Simulation summary

| compound | symmetry | theory | result |
|---|---|---|---|
| ZnGa<sub>4</sub>ON<sub>4</sub> | P3m1, No. 156 | r2SCAN meta-GGA | net magnetic moment per f.u. 0.00 μ_B |
| Sr2NiO3Cl | P4/nmm | DFT-LDA | magnetic moment 0.82 μB/formula unit |
| LaSbSiO6 | P312 | r2SCAN meta-GGA | total magnetic moment 0.00 μB/formula unit |
| CuMgInTe<sub>3</sub> | C222<sub>1</sub>, No. 20 | r2SCAN meta-GGA | net magnetic moment per f.u. 0.00 μ_B |